Calculated properties

## orthorhombic RbAgSe4 (P2_12_12_1, No. 19), Cl substitutional on Se (Cl_Se), 4a (0.19, 0.86, 0.1)
r2SCAN+rVV10 with HSE06 band edges results
(1+/0) level relative to the valence band maximum: 0.62 eV
(1+/0) level's depth below the conduction band minimum: 1.33 eV
(0/1-) level relative to the valence band maximum: 0.94 eV
(0/1-) level's depth below the conduction band minimum: 1.01 eV

## tetragonal platinum(II) sulfide (P4_2/m, No. 84), Sn substitutional on S (Sn_S), 1 out of 16
HSE06 results
lattice constant a: 6.461 Å
c: 6.691 Å
mean dopant-site bond length (CN = 4): 2.580 Å
ΔV_atom/V_atom: 2.316 %

## orthorhombic Sr2Mn4PbGe3 (Amm2, No. 38)
SOGGA results
ΔH_f: -0.17 eV per atom

## AgAuF4 (Immm)
HSE06 results
calculated direct gap E_g^dir: 3.60 eV
calculated energy gap including spin-orbit interaction: 3.40 eV
calculated smallest direct gap including spin–orbit coupling (SOC): 3.60 eV

## rhombohedral In3Te4 (R-3m, No. 166), Re substitutional on In (Re_In) (site 2 of 2), 1 out of 12
r2SCAN+SOC results
mean density of states in a window of roughly ±0.4 eV centred on E_F: 0.340 states/eV per atom

## ZnAs2O4 (P21/c), interstitial As
HSE06 results
(3+/1+) level relative to the valence band maximum: 1.42 eV
(3+/1+) level's depth below the conduction band minimum: 3.43 eV
(1+/1-) level relative to the valence band maximum: 2.76 eV
(1+/1-) level's depth below the conduction band minimum: 2.09 eV

## tetragonal BaZnBiSb (I4/mmm, No. 139)
r2SCAN+rVV10 results
ΔH_f: -0.72 eV per atom

## orthorhombic Mn2FeB2 (Cmmm, No. 65)
r2SCAN results
incompressibility: 240 GPa

## orthorhombic LaOsRhB2 (F222, No. 22)
r2SCAN results
density of states at the Fermi energy including spin-orbit interaction: 0.25 per eV per atom
binding energy per atom relative to free atoms (SOC included): 6.54 eV per atom

## orthorhombic KGaOS (Pmc2_1, No. 26)
r2SCAN results
E_above_hull: 57 meV per atom
E_coh: 3.96 eV per atom
crystal density: 3.03 g cm⁻³

## marcasite-type osmium diphosphide (Pnnm, No. 58)
r2SCAN results
average energy of the polar longitudinal-optic modes: 47 meV

## tetragonal ScAgAl2 (P4/mmm, No. 123)
r2SCAN results
interband ε_2 at 3 eV: 10
interband ε_2 at 5 eV: 11